Simulation summary

| Compound | Space group | Method | Remark | Result |
|---|---|---|---|---|
| Ge3N4 | No. 8 | DFT (r2SCAN) | - | volume of the unit cell 410.8 Å³; number of atoms in the cell 28 |
| Ba4MgZnAs4 | No. 23 | DFT (PBE) | - | unit cell volume 641.5 Å³; number of atoms in the cell 20 |
| CaCdPd2Sn4O12 | No. 47 | r2SCAN+rVV10 | - | unit cell volume (20 atoms) 249.2 Å³ |
| 6R-PbI2 | - | rev-vdW-DF2 | - | cell volume (hexagonal axes) 383.7 Å³; number of formula units Z 3 |
| Ni3Cu2 | R-3m | PET-OMat-S (machine-learned potential) | - | unit cell volume (hexagonal axes) 166.8 Å³; number of formula units Z 3 |
| wüstite (FeO) | - | DFT (PBE) | - | volume of the unit cell 79.78 Å³; number of atoms in the cell 8 |
| WSSe | No. 187 | r2SCAN+D3(BJ) | - | cell volume (Z = 2) 115.2 Å³ |
| Hg3SeS2 | No. 9 | DFT (r2SCAN) | - | conventional cell volume 651.8 Å³; number of atoms in the cell 24; volume per atom 27.16 Å³ |
| GaAlTe2 | No. 187 | hybrid DFT (HSE06) | - | cell volume V 269.2 Å³; number of atoms in the cell 8 |
| Ag10SiGe | No. 44 | DFT (PBEsol) | - | unit cell volume (24 atoms) 395.0 Å³ |
| CuZn5 | Amm2 | DFT (r2SCAN) | - | conventional cell volume (12 atoms) 161.4 Å³ |
| Zn3As2 | No. 224 | LAK | doubtful: the cell may not be fully relaxed | volume of the unit cell 210.3 Å³; number of atoms in the cell 10; volume per atom 21.03 Å³ |
| chalcopyrite CdSnAs2 | No. 122 | rev-vdW-DF2 | - | unit cell volume 474.4 Å³; number of formula units Z 4 |
| W3MoSe8 | No. 187 | GFN1-xTB (tight binding) | doubtful: it relaxed to a cell whose proportions differ from the given one's by over 8% | unit cell volume 228.5 Å³; number of atoms in the cell 12; volume per atom 19.04 Å³ |
| LiF | No. 225 | PET-MAD-S 1.6+D3(BJ) (machine-learned potential) | - | unit cell volume 62.69 Å³; number of formula units Z 4; volume per atom 7.836 Å³ |
| Mg4ZnSeTe4 | No. 8 | SevenNet-l3i5+D3(BJ) (machine-learned potential) | - | cell volume V 611.0 Å³; number of formula units Z 2 |
| epsilon-TaN | No. 189 | DFT (PBEsol) | - | unit cell volume 67.45 Å³; number of formula units Z 3; volume per atom 11.24 Å³ |
| rutile MgF2 | - | r2SCAN0 | - | unit-cell volume (Z = 2) 63.78 Å³ |
| Hf3Sn | No. 223 | DFT (r2SCAN) | - | unit cell volume (8 atoms) 172.7 Å³ |
| TlOs3O9 | No. 183 | DFT (r2SCAN) | - | volume of the unit cell (Z = 1) 171.6 Å³ |
| Cs2SnCl4Br2 | No. 139 | TM | - | cell volume V (Z = 2) 567.0 Å³ |
| SiGe | No. 44 | PET-OMat-S (machine-learned potential) | - | unit cell volume (12 atoms) 263.3 Å³ |
| Ho9Co2P4 | No. 127 | DFT (PBE) | - | volume of the conventional unit cell (30 atoms) 648.6 Å³ |
| rock-salt ZnS | Fm-3m | DFT (PBE) | - | unit cell volume (Z = 4) 133.3 Å³; volume per atom 16.67 Å³ |